Calculated properties

diamond (C), point defect Cu_C
functional: DD-RSH-CAM
reorganization energy for electron capture by the q = 0 defect: 0.19 eV
⟨ħω⟩ (e⁻ capture, initial q = 0): 102 meV
lower-bound estimate of the Huang–Rhys parameter S for electron trapping in charge state 0: 1.8

CuPt2S4 (P2/m), Pt vacancy, site 1h at 0.5 0.5 0.5
functional: r²SCAN with HSE06 band edges
remark: further charges may be stable
lattice reorganization energy λ (h⁺ capture, initial q = -1): 0.05 eV
full width at half maximum of the emission band at room temperature for hole capture at charge -1: 0.12 eV

α-TeO2, point defect Nb_Te
functional: DD-RSH-CAM
lattice reorganization energy λ (h⁺ capture, initial q = 0): 1.41 eV
average phonon energy ⟨ħω⟩ for hole trapping at a defect of charge 0: 74 meV
lower-bound Huang-Rhys factor for capture of a hole by the defect with charge 0: 18.9
classical nonradiative hole-trapping barrier (defect charge 0 before capture): 0.55 eV
vertical emission energy for radiative hole capture by the 0 state: 1.76 eV